{"compound": "Ag3AsS4", "space_group": "I-42m", "method": "r²SCAN", "volume of the conventional unit cell [Å³]": 363.8, "number of formula units Z": 2}
{"compound": "NbNi2", "space_group": "I4/mmm", "method": "PET-OMat-S (machine-learned potential)", "cell volume V (6 atoms) [Å³]": 79.89}
{"compound": "Ir4Pt", "space_group": "I4/m", "method": "r²SCAN", "unit cell volume (Z = 2) [Å³]": 144.1}
{"compound": "LiInCr4O8", "space_group": "F-43m", "method": "r²SCAN", "unit cell volume (56 atoms) [Å³]": 596.4}
{"compound": "Sc2NbO5", "space_group": "Cmc21", "method": "MACE-MPA-0 (machine-learned potential)", "unit-cell volume [Å³]": 429.7, "number of atoms in the cell": 32}
{"compound": "NaCd2GaO4", "space_group": "I-42m", "method": "MACE-MPA-0 (machine-learned potential)", "cell volume V (16 atoms) [Å³]": 244.4, "volume per atom [Å³]": 15.27}
{"compound": "HfTi2Zn", "space_group": "P4/mmm", "method": "LDA", "cell volume (4 atoms) [Å³]": 64.56}
{"compound": "Ta4SnAs5", "space_group": "R-3m", "method": "r²SCAN+rVV10", "unit cell volume (hexagonal axes, 30 atoms) [Å³]": 560.7, "volume per atom [Å³]": 18.69}
{"compound": "ZrAg2Zn", "space_group": "Fm-3m", "method": "r²SCAN+rVV10", "unit cell volume [Å³]": 279.1, "number of atoms in the cell": 16}
{"compound": "Ca3In2Ga", "space_group": "Cmmm", "method": "PET-MAD-S 1.6 (machine-learned potential)", "unit-cell volume [Å³]": 322.4, "number of atoms in the cell": 12}
{"compound": "ScPt2Ge", "space_group": "Cmcm", "method": "PBEsol", "unit-cell volume [Å³]": 261.3, "number of formula units Z": 4}
{"compound": "HfS2", "space_group": "P63/mmc", "method": "r²SCAN+rVV10", "unit cell volume [Å³]": 133.3, "number of formula units Z": 2}
{"compound": "Ba3Cu2Zn4", "space_group": "P-6m2", "method": "r²SCAN", "cell volume V [Å³]": 486.2, "number of formula units Z": 2}
{"compound": "zinc-blende gallium(III) nitride", "space_group": "F-43m", "method": "Tersoff (force field)", "volume of the conventional unit cell (8 atoms) [Å³]": 91.03}
{"compound": "α-quartz germanium oxide", "method": "BEEF-vdW", "unit-cell volume [Å³]": 130.3, "number of formula units Z": 3}
{"compound": "RaPdCl6", "space_group": "R-3m", "method": "r²SCAN+rVV10", "volume of the conventional unit cell (hexagonal axes) [Å³]": 616.6, "number of formula units Z": 3}
{"compound": "K2ReI6 (potassium hexaiodorhenate(IV))", "space_group": "Fm-3m", "method": "SevenNet-l3i5 (machine-learned potential)", "unit cell volume [Å³]": 1477, "number of atoms in the cell": 36}
{"compound": "Ba2As", "space_group": "P-3m1", "method": "r²SCAN", "unit-cell volume (3 atoms) [Å³]": 162.2, "volume per atom [Å³]": 54.06}
{"compound": "LiCdAl3As4", "space_group": "P63mc", "method": "HSE06+D3", "unit cell volume [Å³]": 380.3, "number of formula units Z": 2, "volume per atom [Å³]": 21.13}
{"compound": "Sr2Ge (distrontium germanide)", "space_group": "Fm-3m", "method": "r²SCAN", "unit cell volume (12 atoms) [Å³]": 447.0}
{"compound": "InGa2As3", "space_group": "Cm", "method": "r²SCAN", "cell volume V (Z = 2) [Å³]": 295.7}
{"compound": "KMgZrF7", "space_group": "Cmcm", "method": "r²SCAN", "cell volume V (Z = 4) [Å³]": 549.6, "volume per atom [Å³]": 13.74}
{"compound": "AuBr (gold monobromide)", "space_group": "P42/ncm", "method": "PBE+D3(BJ)", "unit-cell volume (Z = 4) [Å³]": 218.3}
{"compound": "SnGe6C", "space_group": "R3m", "method": "HSE06", "volume of the conventional unit cell (hexagonal axes) [Å³]": 507.0, "number of atoms in the cell": 24}
{"compound": "PrHg2", "space_group": "P6/mmm", "method": "SCAN", "remark": "not the ground state; doubtful: it relaxed to a cell whose proportions differ from the given one's by over 8%", "volume of the unit cell [Å³]": 75.77, "number of atoms in the cell": 3, "volume per atom [Å³]": 25.26}
{"compound": "C10H6B2F4N4", "space_group": "C2/m", "method": "HSE06+D3", "volume of the conventional unit cell (52 atoms) [Å³]": 548.5, "volume per atom [Å³]": 10.55}
{"compound": "Pb6S3Se2Te", "space_group": "C2/m", "method": "r²SCAN", "unit cell volume [Å³]": 693.6, "number of formula units Z": 2}
{"compound": "LaCu4Zn2", "space_group": "I4/mmm", "method": "r²SCAN", "cell volume [Å³]": 214.5, "number of formula units Z": 2}
{"compound": "C5H9GdN2O8", "space_group": "C2221", "method": "r²SCAN+rVV10", "unit cell volume [Å³]": 1047, "number of atoms in the cell": 100}
{"compound": "YMnNiGe2", "space_group": "F222", "method": "PBEsol", "unit cell volume (Z = 4) [Å³]": 323.4, "volume per atom [Å³]": 16.17}
{"compound": "CsRbCd8P4Bi2", "space_group": "C2/m", "method": "PBEsol", "cell volume [Å³]": 890.0, "number of atoms in the cell": 32}
{"compound": "Hg3TeSe2", "space_group": "Pm", "method": "r²SCAN", "cell volume (12 atoms) [Å³]": 379.4, "volume per atom [Å³]": 31.61}